{"compound": "NpRu₂Si₂", "space_group": "I4/mmm", "method": "r2SCAN", "spectral reflectance R(λ) at 450 nm [%]": 43, "spectral reflectance R(λ) at 550 nm [%]": 49, "spectral reflectance R(λ) at 633 nm [%]": 49, "spectral reflectance R(λ) at 650 nm [%]": 49}
{"compound": "Ni6Sb", "space_group": "R-3m", "method": "r2SCAN", "spectral reflectance R(λ) at 450 nm [%]": 52, "spectral reflectance R(λ) at 550 nm [%]": 56, "spectral reflectance R(λ) at 633 nm [%]": 57, "spectral reflectance R(λ) at 650 nm [%]": 57}
{"compound": "ScPdAuIn", "space_group": "F4̄3m", "method": "r2SCAN", "spectral reflectance R(λ) at 450 nm [%]": 34, "spectral reflectance R(λ) at 550 nm [%]": 41, "spectral reflectance R(λ) at 633 nm [%]": 63, "spectral reflectance R(λ) at 650 nm [%]": 66}
{"compound": "BaMg₃Au₂", "space_group": "P6/mmm", "method": "r2SCAN", "spectral reflectance R(λ) at 450 nm [%]": 68, "spectral reflectance R(λ) at 550 nm [%]": 74, "spectral reflectance R(λ) at 633 nm [%]": 78, "spectral reflectance R(λ) at 650 nm [%]": 79}
{"compound": "Sc₆Cu₅Zn", "space_group": "Cmmm", "method": "r2SCAN", "spectral reflectance R(λ) at 450 nm [%]": 34, "spectral reflectance R(λ) at 550 nm [%]": 37, "spectral reflectance R(λ) at 633 nm [%]": 44, "spectral reflectance R(λ) at 650 nm [%]": 45}
{"compound": "Mg₆Rh₂Ag", "space_group": "P3̄m1", "method": "r2SCAN", "spectral reflectance R(λ) at 450 nm [%]": 52, "spectral reflectance R(λ) at 550 nm [%]": 49, "spectral reflectance R(λ) at 633 nm [%]": 54, "spectral reflectance R(λ) at 650 nm [%]": 55}
{"compound": "Sr₃Au₈Bi", "space_group": "R3m", "method": "r2SCAN", "spectral reflectance R(λ) at 450 nm [%]": 51, "spectral reflectance R(λ) at 550 nm [%]": 58, "spectral reflectance R(λ) at 633 nm [%]": 62, "spectral reflectance R(λ) at 650 nm [%]": 61}
{"compound": "Ba2Eu2Sb2O", "space_group": "I4/mmm", "method": "r²SCAN+rVV10", "spectral reflectance R(λ) at 450 nm [%]": 35, "spectral reflectance R(λ) at 550 nm [%]": 32, "spectral reflectance R(λ) at 633 nm [%]": 28, "spectral reflectance R(λ) at 650 nm [%]": 27}
{"compound": "MgHf", "space_group": "P4/nmm", "method": "r2SCAN", "spectral reflectance R(λ) at 450 nm [%]": 62, "spectral reflectance R(λ) at 550 nm [%]": 62, "spectral reflectance R(λ) at 633 nm [%]": 61, "spectral reflectance R(λ) at 650 nm [%]": 61}
{"compound": "Ca₂Pt₂Sn₃", "space_group": "C2/m", "method": "r2SCAN", "spectral reflectance R(λ) at 450 nm [%]": 53, "spectral reflectance R(λ) at 550 nm [%]": 53, "spectral reflectance R(λ) at 633 nm [%]": 57, "spectral reflectance R(λ) at 650 nm [%]": 57}
{"compound": "AgIn2Ga", "space_group": "P4/mmm", "method": "r2SCAN", "spectral reflectance R(λ) at 450 nm [%]": 88, "spectral reflectance R(λ) at 550 nm [%]": 87, "spectral reflectance R(λ) at 633 nm [%]": 86, "spectral reflectance R(λ) at 650 nm [%]": 86}
{"compound": "SrCa2Mg2Ga2", "space_group": "R-3m", "method": "r2SCAN", "spectral reflectance R(λ) at 450 nm [%]": 53, "spectral reflectance R(λ) at 550 nm [%]": 55, "spectral reflectance R(λ) at 633 nm [%]": 57, "spectral reflectance R(λ) at 650 nm [%]": 59}
{"compound": "TaAu₃Zn₂", "space_group": "P4/mmm", "method": "r2SCAN", "spectral reflectance R(λ) at 450 nm [%]": 46, "spectral reflectance R(λ) at 550 nm [%]": 49, "spectral reflectance R(λ) at 633 nm [%]": 63, "spectral reflectance R(λ) at 650 nm [%]": 67}
{"compound": "CaMnRuO6", "space_group": "P312", "method": "r²SCAN+U", "spectral reflectance R(λ) at 450 nm [%]": 24, "spectral reflectance R(λ) at 550 nm [%]": 30, "spectral reflectance R(λ) at 633 nm [%]": 31, "spectral reflectance R(λ) at 650 nm [%]": 30}
{"compound": "V₂W₇", "space_group": "P3̄m1", "method": "r2SCAN", "spectral reflectance R(λ) at 450 nm [%]": 52, "spectral reflectance R(λ) at 550 nm [%]": 54, "spectral reflectance R(λ) at 633 nm [%]": 57, "spectral reflectance R(λ) at 650 nm [%]": 58}
{"compound": "BaPdSn₂", "space_group": "R3̄m", "method": "r2SCAN", "spectral reflectance R(λ) at 450 nm [%]": 40, "spectral reflectance R(λ) at 550 nm [%]": 41, "spectral reflectance R(λ) at 633 nm [%]": 43, "spectral reflectance R(λ) at 650 nm [%]": 44}
{"compound": "Bi₃Sb", "space_group": "R3m", "method": "r²SCAN+rVV10", "spectral reflectance R(λ) at 450 nm [%]": 81, "spectral reflectance R(λ) at 550 nm [%]": 80, "spectral reflectance R(λ) at 633 nm [%]": 75, "spectral reflectance R(λ) at 650 nm [%]": 74}
{"compound": "YCoIn₄Ga", "space_group": "P4/mmm", "method": "r2SCAN", "spectral reflectance R(λ) at 450 nm [%]": 63, "spectral reflectance R(λ) at 550 nm [%]": 65, "spectral reflectance R(λ) at 633 nm [%]": 61, "spectral reflectance R(λ) at 650 nm [%]": 60}
{"compound": "HfPd₂Zn", "space_group": "Pmmn", "method": "r2SCAN", "spectral reflectance R(λ) at 450 nm [%]": 49, "spectral reflectance R(λ) at 550 nm [%]": 49, "spectral reflectance R(λ) at 633 nm [%]": 50, "spectral reflectance R(λ) at 650 nm [%]": 50}
{"compound": "Co₂NiSi₂", "space_group": "Pmma", "method": "r2SCAN", "spectral reflectance R(λ) at 450 nm [%]": 42, "spectral reflectance R(λ) at 550 nm [%]": 52, "spectral reflectance R(λ) at 633 nm [%]": 58, "spectral reflectance R(λ) at 650 nm [%]": 59}
{"compound": "Ca₂Ir₃AgGe₄", "space_group": "P4̄m2", "method": "r2SCAN", "spectral reflectance R(λ) at 450 nm [%]": 48, "spectral reflectance R(λ) at 550 nm [%]": 56, "spectral reflectance R(λ) at 633 nm [%]": 68, "spectral reflectance R(λ) at 650 nm [%]": 70}
{"compound": "MnCoPtZn", "space_group": "F4̄3m", "method": "r2SCAN", "spectral reflectance R(λ) at 450 nm [%]": 54, "spectral reflectance R(λ) at 550 nm [%]": 52, "spectral reflectance R(λ) at 633 nm [%]": 53, "spectral reflectance R(λ) at 650 nm [%]": 52}
{"compound": "Sr5Mg4Zn", "space_group": "P4/mmm", "method": "r2SCAN", "spectral reflectance R(λ) at 450 nm [%]": 58, "spectral reflectance R(λ) at 550 nm [%]": 60, "spectral reflectance R(λ) at 633 nm [%]": 56, "spectral reflectance R(λ) at 650 nm [%]": 55}
{"compound": "Ca2HfZrAs4", "space_group": "P2/m", "method": "r2SCAN", "spectral reflectance R(λ) at 450 nm [%]": 27, "spectral reflectance R(λ) at 550 nm [%]": 43, "spectral reflectance R(λ) at 633 nm [%]": 47, "spectral reflectance R(λ) at 650 nm [%]": 47}